Calculated properties

Compound & Symmetry & System & Theory & Remark & Result \\
\hline
TiAl(101) (P4/mmm) on YTaO₄(001) (P2/c) & - & - & r2SCAN+rVV10 & this method failed a lab check: work of separation & work of separation 2.02 J/m² \\
CaSn₂ & P-3m1, trigonal & [11-20] axis strained by +4.5%, remaining dimensions unchanged & LDA & - & lowest optical phonon at the zone centre (negative if imaginary) 118.0 cm⁻¹ \\
Cs₃Sc₃TiS₈ & R-3m, rhombohedral & - & r2SCAN+rVV10 & - & volume 26.1 Å³ per atom \\
CaMgAg₄ & C2/m, monoclinic & - & r2SCAN & - & unscreened plasma energy of free electrons 6.10 eV; least unscreened plasma energy over polarisations 5.67 eV; lowest plasmon 9.20 eV; plasmonic quality −ε1/ε2 at 633 nm 1.8; sunlight absorbed by an opaque piece 22 %; daylight through a 10 nm film 41 % \\